First-principles data

According to PET-MAD-S 1.6 (machine-learned potential), LiNbO3 in R3m has a volume of the conventional unit cell (hexagonal axes) of 186.3 Å³ and a number of atoms in the cell of 15.

At the MS1 level, ordered In0.5GaAl0.5NP in Pm shows a cell volume (8 atoms) of 132.3 Å³ and a volume per atom of 16.54 Å³.